First-principles data

crystal  space group  functional  remark  result
monoclinic FeNi6  C2/m, no. 12  PET-OMat-S (machine-learned potential)  -  conventional cell volume 152.5 Å³; number of formula units Z 2
trigonal Nb4W5  P-3m1, no. 164  optB88-vdW  -  conventional cell volume (9 atoms) 151.7 Å³
Se  Cmcm  rev-vdW-DF2  -  conventional cell volume 234.1 Å³; number of atoms in the cell 8
Zn3CdTe4  Amm2  Stillinger-Weber (force field)  -  conventional cell volume (16 atoms) 521.0 Å³
cubic SrMnSn3  Pm-3m, no. 221  PBEsol  not the ground state  conventional cell volume (5 atoms) 130.0 Å³
Al8P5Bi2As  Pm  HSE06  -  conventional cell volume (16 atoms) 370.7 Å³
tetragonal Lu2Ni2Sn  P4/mbm, no. 127  r2SCAN  -  conventional cell volume 184.8 Å³; number of formula units Z 2
orthorhombic TiMo4N3  Cmcm, no. 63  r2SCAN  -  conventional cell volume 365.4 Å³; number of formula units Z 4; volume per atom 11.42 Å³